DFT results

When Y2NS [R-3m] is calculated with r2SCAN, the E$_{hull}$ is 9 meV atom⁻¹, the atomisation energy per atom is 6.10 eV/atom, the electronic density of states at the Fermi level N(E$_F$) is 0.31 per eV per atom, the bare Sommerfeld coefficient is 2.92 mJ/(mol K²) and the density is 5.24 g/cm3.
We ran r²SCAN+rVV10 on non-crystalline Si–Al–Ti–O (23.6 at.% Si, 5.5 at.% Al, 5.1 at.% Ti and 65.8 at.% O) (remark: a learned potential made the glass) and found that its S$_{vib}$(300 K) is 1.77 k_B per atom and its vibrational zero-point energy is 98.4 meV atom⁻¹.
We ran r2SCAN on CuLuRbS$_3$ [Cmcm] and found that its E$_{hull}$ is 39 meV atom⁻¹, its atomisation energy per atom is 4.43 eV/atom, its electronic density of states at the Fermi level N(E$_F$) is 0.55 per eV per atom, its bare Sommerfeld coefficient is 7.68 mJ/(mol K²) and its density is 4.81 g/cm3.
We ran r2SCAN on La$_5$PtZn$_4$ [P4/mmm] and found that its E$_{hull}$ is 32 meV atom⁻¹, its atomisation energy per atom is 3.62 eV/atom, its electronic density of states at the Fermi level N(E$_F$) is 0.79 per eV per atom, its bare Sommerfeld coefficient is 18.6 mJ/(mol K²), its density is 7.33 g/cm3 and its SOC-corrected formation energy is -0.490 eV/atom.
When beta-Cu$_4$Ti is calculated with r2SCAN, the E$_{hull}$ is 0.0 meV atom⁻¹, the atomisation energy per atom is 4.14 eV/atom, the electronic density of states at the Fermi level N(E$_F$) is 0.46 per eV per atom, the bare Sommerfeld coefficient is 5.45 mJ/(mol K²) and the density is 8.13 g/cm3.
When AlMgPt$_4$Sc$_2$ [P4/mmm] is calculated with r2SCAN, the E$_{hull}$ is 38 meV atom⁻¹, the atomisation energy per atom is 5.67 eV/atom, the electronic density of states at the Fermi level N(E$_F$) is 0.35 per eV per atom, the bare Sommerfeld coefficient is 6.56 mJ/(mol K²), the density is 11.77 g/cm3 and the SOC-corrected formation energy is -1.134 eV/atom.
We ran r²SCAN+rVV10 on melt-quenched amorphous C$_{22}$O$_{10}$Si$_{68}$ (2.239 g/cm3) (remark: a learned potential made the glass) and found that its S$_{vib}$(300 K) is 1.94 k_B per atom and its vibrational zero-point energy is 78.5 meV atom⁻¹.
We ran r2SCAN on HfIn$_7$Ti$_5$ [Imm2] and found that its E$_{hull}$ is 106 meV atom⁻¹, its atomisation energy per atom is 3.74 eV/atom, its electronic density of states at the Fermi level N(E$_F$) is 0.59 per eV per atom, its bare Sommerfeld coefficient is 18.1 mJ/(mol K²), its density is 7.32 g/cm3 and its SOC-corrected formation energy is -0.158 eV/atom.
We ran r2SCAN on AlMnNd$_3$S$_7$ [P6$_3$] and found that its 50 K vibrational entropy is 36 J/(mol K), its 100 K vibrational entropy is 116 J/(mol K), its 200 K vibrational entropy is 262 J/(mol K), its 298 K vibrational entropy is 365 J/(mol K), its 600 K vibrational entropy is 564 J/(mol K) and its 1000 K vibrational entropy is 714 J/(mol K).
We ran r2SCAN on calcite-type scandium borate (ScBO3) [R-3c] and found that its mean linear expansion coefficient α at 300 K is 4.522 ×10⁻⁶ K⁻¹, its Grüneisen coefficient at a temperature of 300 K is 0.893, its isobaric heat capacity C$_p$ at T = 300 K is 78.55 J/(mol K) and its S_298.15 is 66.35 J/(mol K). In experiments on it, the linear thermal expansion coefficient is 1.24 10⁻⁶/K (calcite type, in the basal plane, 298 K).
When AgI$_8$Mn$_3$ [C2/m] is calculated with r²SCAN+U+rVV10, the E$_{hull}$ is 19 meV atom⁻¹, the electronic density of states at the Fermi level N(E$_F$) is 0.36 per eV per atom, the bare Sommerfeld coefficient is 10.3 mJ/(mol K²), the density is 5.31 g/cm3 and the SOC-corrected formation energy is -0.651 eV/atom.
We ran r2SCAN on AsO$_{12}$Y$_6$ [R-3] and found that its 50 K vibrational entropy is 21 J/(mol K), its 100 K vibrational entropy is 87 J/(mol K), its 200 K vibrational entropy is 245 J/(mol K), its 298 K vibrational entropy is 382 J/(mol K), its 600 K vibrational entropy is 674 J/(mol K) and its 1000 K vibrational entropy is 908 J/(mol K).
We ran r²SCAN+rVV10 on Cl$_{15}$MnZr$_6$ [Im-3m] and found that its E$_{hull}$ is 41 meV atom⁻¹, its atomisation energy per atom is 4.65 eV/atom, its electronic density of states at the Fermi level N(E$_F$) is 0.05 per eV per atom, its bare Sommerfeld coefficient is 2.4 mJ/(mol K²) and its density is 3.56 g/cm3.
We ran r²SCAN, harmonic, at constant volume on Si2ON2 [Cmc21] and found that its harmonic heat capacity C$_V$ at 298 K (r2SCAN) is 67.5 J/(mol K).
When FePd6Cu2 [C2/m] is calculated with r2SCAN, the E$_{hull}$ is 26 meV atom⁻¹, the atomisation energy per atom is 4.24 eV/atom, the electronic density of states at the Fermi level N(E$_F$) is 0.47 per eV per atom, the bare Sommerfeld coefficient is 9.99 mJ/(mol K²) and the density is 10.84 g/cm3.
When Ca$_2$CuZn$_6$ [P-3m1] is calculated with r2SCAN, the E$_{hull}$ is 66 meV atom⁻¹, the atomisation energy per atom is 2.08 eV/atom, the electronic density of states at the Fermi level N(E$_F$) is 0.46 per eV per atom, the bare Sommerfeld coefficient is 9.63 mJ/(mol K²) and the density is 5.53 g/cm3.